DFT results

Compound & Functional & Remark & Solute relaxation volume Ω$_{rel}$ [Å^3] & Attempt frequency Γ$_{0}$ [THz] & Solute diffusion activation energy [eV] & log₁₀ solute diffusivity (cm²/s) \\
\hline
Sb impurity in Cu at 250 °C and +1 GPa & VASP (PBE) & positive pressure is hydrostatic tension & 12.3 & 3.14 & 1.34 & -14.98 \\